According to mBEEF, HfPd$_6$Al intermetallic [Cmmm, orthorhombic] (Cmmm-type ordering) (remark: doubtful: it includes the strain energy of another functional's geometry) has an energy of formation of -0.8 eV per atom.
At the r2SCAN level, BaSrGdSbO$_6$ [P-1, triclinic] shows a net moment of 0.0 μB per atom.
At the r2SCAN+rVV10 shifted to the HSE06 gap level, RhSCl [P3m1] shows a computed onset above band gap of 0.31 eV, an onset of direct absorption at 10 per μm of 2.83 eV, a direct absorption at 589 nm of 0.00 per μm and an efficiency of an ideal solar cell 0.5 μm thick by direct absorption of 7.4 %.
According to r2SCAN, the point defect N$_{\mathrm{i}}$ in amorphous La$_{40}$O$_{60}$ (at.%) (site-averaged) (remark: the same calculation in HSE06 failed its lab check; a learned potential made the glass) has a transition level above valence band (+1/-3) of 1.70 eV.
At the r2SCAN+U level, spinel mercury chromite shows a density of 7.44 g/cm³ and an energy above competing phases of 9 meV/atom. As measured, HgCr2O4 (Fd-3m) has a density of 7540 kg/m³, or 7.54 g/cm³ (cubic F).
According to r2SCAN+U+rVV10, SrPb2CrCl8 [P2/m] has an electrons per atom (filled shells, Pb 6s) of 2.0, a band centre from the valence band top (filled shells, Pb 6s) of -7.30 eV, an electrons per atom (filled shells, Pb 6p) of 1.2, an electrons per atom (filled shells, Cr 3d) of 4.5, a band centre from the valence band top (filled shells, Cr 3d) of -1.96 eV and an electrons per atom (filled shells, Cl 3p) of 5.6.
At the PET-OMAD-S (machine-learned potential) level, Ir$_4$Ga$_4$AlB (iridium gallium aluminum boride) [C2/m, monoclinic] shows a lowest optical phonon at the zone centre (negative if imaginary) of 18.39 cm⁻¹.
At the PBEsol level, Ti$_6$ZnSi (titanium zinc silicide) [Pm-3, cubic] shows a lowest optical phonon at the zone centre (negative if imaginary) of 162.1 cm⁻¹, an electron-phonon coupling constant λ of 0.644 and an electrons' mean free path at 300 K of 1.919 nm.
According to r2SCAN, Ca$_4$Pt$_3$Cu intermetallic [Pmm2, orthorhombic] has a states at the Fermi level of 0.27 per eV per atom.
According to r2SCAN+rVV10, Ti3IrS8 [R-3m] has a wavelength (dip in reflectance) of 410 nm and a reflectance (dip in reflectance) of 27 %.
At the r2SCAN+rVV10 level, PbInSe2Br [P21/m] shows a hole mass (along b) of 0.17 m_e, a hole mass (at 14° from the normal to the ab plane) of 4.0 m_e and a hole mass (at 14° from a) of 5.2 m_e.
According to r2SCAN, the (101) surface of Zr2Sn [I4/mmm] (13.8 Å film) has a surface energy of 1.8 J/m².